Computed values

Formula & Symmetry & Theory & Unit cell volume (12 atoms) [Å³] \\
\hline
As4 In6 N1 P1 & #25 & GFN1-xTB (tight binding) & 303.6 \\